Task: estimate the r²SCAN result for a neutral Pt vacancy (next to 10 Cu and 2 Ni) in Pt4Ni3Cu9 (Amm2) (32-atom cell, from the pure elements).
Answer: formation energy 2.05 eV

Q: What does r²SCAN give for a neutral Lu vacancy in Lu2Sn2O7 (Fd-3m) (Lu-rich)?
A: The formation energy is 13.69 eV.